DFT results

Calculations on Cs2KCuCl6 (cesium potassium copper chloride) in Fm-3m with r2SCAN+rVV10 yield a unit cell volume (Z = 4) of 1169 Å³.
With r²SCAN, we obtain for ZrRu2O5 (zirconium ruthenium oxide) in Pmn21 a unit cell volume of 923.2 Å³, a number of atoms in the cell of 80 and a volume per atom of 11.54 Å³.
With MACE-MPA-0 (machine-learned potential), we obtain for Cu2Sb-type MnAlGe in P4/nmm a unit cell volume of 88.22 Å³ and a number of formula units Z of 2.
With r2SCAN+rVV10, we obtain for Au2SnSeS2 in Cmc21 a unit cell volume (24 atoms) of 615.1 Å³.
Calculations on Pb3SnS4 (lead tin sulfide) in Cmmm with SOGGA yield a unit cell volume (16 atoms) of 396.8 Å³.
Calculations on PdS2 (palladium sulfide) in Pnnm with r²SCAN yield a unit cell volume of 121.6 Å³, a number of atoms in the cell of 6 and a volume per atom of 20.27 Å³.
With PET-MAD-S 1.6 (machine-learned potential), we obtain for ordered Zr0.5Ti0.5O2 in Cmmm a unit cell volume of 139.4 Å³, a number of atoms in the cell of 12 and a volume per atom of 11.62 Å³.
Calculations on intermetallic Y4Ag3Ga in R-3m with r²SCAN yield a unit cell volume (hexagonal axes, 24 atoms) of 567.1 Å³ and a volume per atom of 23.63 Å³.
Calculations on BaCu2SnS4 (barium copper tin sulfide) in P3121 with r2SCANh yield a unit cell volume of 556.1 Å³, a number of atoms in the cell of 24 and a volume per atom of 23.17 Å³.
Calculations on intermetallic Ta2NbIr3In3 in Amm2 with GGA-PBEsol yield a unit cell volume (18 atoms) of 303.1 Å³.
With GGA-PBEsol, we obtain for ErMo15C8 (erbium molybdenum carbide) in P1 a unit cell volume (24 atoms) of 300.2 Å³.
Calculations on KSbTeSe in Pbcm with vdW-DF-cx yield a unit cell volume of 517.0 Å³ and a number of formula units Z of 4.
Calculations on pyrite-type PtP2 in Pa-3 with GGA-PBE yield a unit cell volume of 190.0 Å³ and a number of formula units Z of 4.
Calculations on GaV2O6 (gallium vanadium oxide) in Cm with r2SCAN+U yield a unit cell volume of 224.1 Å³ and a number of atoms in the cell of 18.
Calculations on intermetallic PtAg3 in Pm-3m with r²SCAN yield a unit cell volume of 66.53 Å³ and a number of formula units Z of 1.
Calculations on CH4 in I-43m with rev-vdW-DF2 (remark: doubtful: two programs disagree under rev-vdW-DF2) yield a unit cell volume (10 atoms) of 97.76 Å³.
With PET-OMAD-S (machine-learned potential), we obtain for LiTiRhSi in F-43m a unit cell volume (16 atoms) of 207.5 Å³.
With GGA-PBEsol, we obtain for LiVPtZn in F-43m a unit cell volume (Z = 4) of 209.4 Å³.
Calculations on InAl5PAs5 in Cm with r2SCAN+D4 yield a unit cell volume (Z = 2) of 552.9 Å³.
Calculations on ScSe3 (scandium selenide) in P4/ncc with rev-vdW-DF2 yield a unit cell volume of 1718 Å³, a number of atoms in the cell of 80 and a volume per atom of 21.47 Å³.
With GGA-PBEsol, we obtain for intermetallic Ti5Nb in Amm2 a unit cell volume (12 atoms) of 201.2 Å³ and a volume per atom of 16.77 Å³.
Calculations on BiPtS (bismuth platinum sulfide) in P213 with r2SCAN+rVV10 yield a unit cell volume of 253.3 Å³, a number of atoms in the cell of 12 and a volume per atom of 21.11 Å³.
With PBE+D3(BJ), we obtain for W2ReMoS7Se in Pm a unit cell volume (Z = 1) of 210.7 Å³.
With r2SCAN+U, we obtain for zinc-blende CoO a unit cell volume of 94.88 Å³ and a number of formula units Z of 4.